Computed values

crystal, symmetry, case, functional, maximum first-shell bond length around aluminum [Å], perpendicular strain ε⊥ along the (001) normal [%]
monoclinic V₃Zn₆Al₂Ga, C2/m, (001) plane strained biaxially by -1.5%, r²SCAN, 2.697, 0.807